- SmAgO2 (No. 166): r2SCAN meta-GGA energy of formation -2.38 eV per atom
- C18H10N2O (No. 2): r2SCAN+rVV10 mean Bader basin volume (C) 10.4 Å³, mean Bader basin volume (H) 6.4 Å³, mean Bader basin volume (O) 13.3 Å³, mean Bader basin volume (N) 22.5 Å³
- HfNbSn (No. 129): r2SCAN meta-GGA field gradient Vzz (Hf) -13.8 ×10²¹ V/m², field gradient's asymmetry (Hf) 0.00, quadrupole coupling size (Hf) 1125 MHz, highest NQR line (Hf) 241 MHz, field gradient Vzz (Nb) 2.13 ×10²¹ V/m², field gradient's asymmetry (Nb) 0.00
- TlAg2AsS4 (No. 23): r2SCAN meta-GGA hole mass (along a) 0.39 m_e, hole mass (along b) 0.49 m_e, hole mass (along c) 0.71 m_e
- VB2F8 (No. 12): r2SCAN+D3(BJ) lattice constant a 9.464 Å, lattice constant b 5.868 Å, lattice constant c 4.796 Å
- YGa4AlN6 (No. 156): DFT (PBEsol) (remark: without LO-TO splitting) top optical phonon 756 cm⁻¹
- AuGeTe (No. 31): r2SCAN+D4 exfoliation energy 19.3 meV/Å²
- Cs3RbLi2P2 (Pm), +3% uniaxial strain along [100], other dimensions held: HSE06 hybrid DFT computed band gap 1.52 eV
- Sc4RhCu2Pb (No. 166): PBEsol+DMFT largest lasting moment of a d shell in the paramagnet 0.000 μB, largest instantaneous moment of a d shell 1.196 μB, mass enhancement of the quasiparticles 1.006
- BaIrAgIn2 (No. 123): r2SCAN meta-GGA permittivity at 633 nm (ε1) 12, permittivity at 633 nm (ε2) 11
- Hf4Mn (I4/m): r2SCAN meta-GGA field gradient Vzz (Hf) 6.65 ×10²¹ V/m², field gradient's asymmetry (Hf) 0.06, quadrupole coupling size (Hf) 542 MHz, highest NQR line (Hf) 116 MHz, field gradient Vzz (Mn) -0.77 ×10²¹ V/m², field gradient's asymmetry (Mn) 0.00
- FeIr3Al2 (No. 123): r2SCAN meta-GGA permittivity at 633 nm (ε1) 8.2, permittivity at 633 nm (ε2) 17
- CsNaHg2Br6 (R-3): r2SCAN+rVV10 energy above hull 49 meV/atom, cohesive energy 2.30 eV/atom, density 4.56 g/cm³, formation energy with spin-orbit coupling -1.062 eV/atom
- Pb2(BO3)F (No. 176): r2SCAN meta-GGA electrons per atom (filled shells, Pb 6s) 1.8, band centre from the valence band top (filled shells, Pb 6s) -5.13 eV, electrons per atom (filled shells, Pb 6p) 1.0, band centre from the valence band top (filled shells, Pb 6p) -2.79 eV, electrons per atom (filled shells, B 2p) 1.0, band centre from the valence band top (filled shells, B 2p) -4.22 eV
- RbLi2(OH)3 (P21/m): r2SCAN meta-GGA mean electron mass 0.53 electron masses
- Rb2LiNbS4 (No. 2): r2SCAN+rVV10 mean electron mass 2.70 electron masses
- SiO2 (No. 46): r2SCAN meta-GGA electron mass (along c) 0.59 m_e, electron mass (along a) 0.62 m_e, electron mass (along b) 0.63 m_e [expt.: SiO2 (amorphous): electron mass = 0.5 m_e (film, tunnelling effective mass, thermally grown thin oxide, Fowler-Nordheim tunnelling)]
- Zn2VO(PO4)2 (No. 108), Zn 2p core level, reference: zinc, in space group 194: r2SCAN meta-GGA binding energy from the valence band top 1021.45 eV, binding energy shift -0.35 eV, initial state part of the shift -3.03 eV, screening part of the shift 2.68 eV
- TiRu3Al5 (No. 44), under an applied pressure of 10 GPa: SCAN density of states within about 0.2 eV of the Fermi level 0.384 states/eV per atom
- K3Na2TlF6 (No. 12): r2SCAN meta-GGA electrons per atom (filled shells, K 3p) 6.0, band centre from the valence band top (filled shells, K 3p) -11.81 eV, electrons per atom (filled shells, Tl 6s) 1.8, band centre from the valence band top (filled shells, Tl 6s) -2.72 eV, electrons per atom (filled shells, Tl 6p) 0.5, band centre from the valence band top (filled shells, Tl 6p) -3.04 eV
- α-NbO(PO4): r2SCAN meta-GGA energy above hull 0.0 meV/atom, cohesive energy 6.12 eV/atom, density 4.00 g/cm³
- Y3Pd2Ga4 (No. 12): r2SCAN meta-GGA elastic constant (C11) 154 GPa, elastic constant (C12) 77.1 GPa, elastic constant (C13) 48.4 GPa, elastic constant (C22) 168 GPa, elastic constant (C23) 63.9 GPa, elastic constant (C33) 145 GPa
- SrCaSn (No. 62): HSE06 + SOC undoped conductivity over relaxation time (a, 300 K) 7.6e-06 ×10¹⁸ per Ω m s, undoped conductivity over relaxation time (a, 600 K) 0.0098 ×10¹⁸ per Ω m s, undoped conductivity over relaxation time (a, 900 K) 0.14 ×10¹⁸ per Ω m s, undoped conductivity over relaxation time (b, 300 K) 1.1e-05 ×10¹⁸ per Ω m s, undoped conductivity over relaxation time (b, 600 K) 0.015 ×10¹⁸ per Ω m s, undoped conductivity over relaxation time (b, 900 K) 0.21 ×10¹⁸ per Ω m s
- LuSc3In2N6 (P3m1): PET-OMat-S (machine-learned potential) shear modulus (Hill average) 116.9 GPa, Young's modulus (Hill average) 288.5 GPa, elastic constant C11 355.1 GPa, elastic constant C12 103.1 GPa, elastic constant C13 88.14 GPa, elastic constant C33 358.9 GPa
- γ0-Li2ZnSiO4, (021) slab, top layer 2 Li, then 2 O: r2SCAN meta-GGA outer atoms move out from slab middle (Li) -0.06 Å
- LiCaTmF6 (No. 102), V(F), Wyckoff position 4c at (0.2, 0.2, 0.51), growth conditions giving the defect its lowest formation energy: r2SCAN with HSE06 band edges (remark: further charges may be stable) formation energy with Fermi level at valence band top (charge +1) -6.64 eV, formation energy with Fermi level at valence band top (charge 0) 0.95 eV, formation energy with Fermi level at valence band top (charge -1) 9.29 eV
- KPbMoF6 (No. 163): r2SCAN+U energy above hull 41 meV/atom, density 4.65 g/cm³, formation energy with spin-orbit coupling -2.721 eV/atom
- AcAgSeS (No. 166): r2SCAN+rVV10 distance to the next valence band 0.00 eV
- La4N2Se3 (No. 15), mobile electrons: r2SCAN + SOC Seebeck coefficient at 900 K (doping 1e+18 per cm³) -675 μV/K, Seebeck coefficient at 900 K (doping 1e+19 per cm³) -476 μV/K, Seebeck coefficient at 900 K (doping 1e+20 per cm³) -278 μV/K, Seebeck coefficient at 900 K (doping 1e+21 per cm³) -89 μV/K
- C14H10ClN3S (No. 2): r2SCAN+rVV10 energy above hull 279 meV/atom, cohesive energy 5.15 eV/atom, density 1.46 g/cm³
- BaSrTi2O6(100) (I4mm) [perovskite (110)] contacted by Ta(110) (Im-3m): r2SCAN+rVV10 with HSE06 band edges (remark: this method failed a lab check: a barrier's change between two metals on one substrate) electron barrier 0.0478 eV, hole barrier 3.26 eV
- C16H10O4 (P-1): r2SCAN+rVV10 electrons per atom (filled shells, C 2p) 2.6, band centre from the valence band top (filled shells, C 2p) -5.82 eV, electrons per atom (filled shells, H 1s) 0.7, band centre from the valence band top (filled shells, H 1s) -6.63 eV, electrons per atom (filled shells, O 2p) 4.3, band centre from the valence band top (filled shells, O 2p) -5.88 eV